DFT results

At the r2SCAN+rVV10 level, AgAlCu2 (space group I4/mmm) shows a volume of the conventional unit cell of 107.7 Å³ and a number of formula units Z of 2.
According to PBE+U, ilmenite-type MnNiO3 has a volume of the conventional unit cell (hexagonal axes, Z = 6) of 296.3 Å³.
At the GFN1-xTB (tight binding) level, Al3As4Ga2P (space group I-4m2) shows a volume of the conventional unit cell of 448.3 Å³, a number of formula units Z of 2 and a volume per atom of 22.41 Å³.
At the PBEsol level, AsIn5N2P2 (space group R3m) shows a volume of the conventional unit cell (hexagonal axes, Z = 3) of 648.7 Å³.